Computed values

With HSE06, we obtain for Tl₂O₃ (#70) a calculated band gap Eg of 0.54 eV. Experiment gives Tl2O3 (Ia-3) a band gap of 1.4 eV.

Calculations on Cu₄AlGa₃O₈ (#164) with SevenNet-l3i5 (machine-learned potential) yield a modulus of rigidity (Hill average) of 58.89 GPa, a VRH Young's modulus of 157.1 GPa, an elastic constant C11 of 221.5 GPa, an elastic constant C12 of 79.75 GPa, an elastic constant C13 of 108.4 GPa and an elastic constant C33 of 485.0 GPa.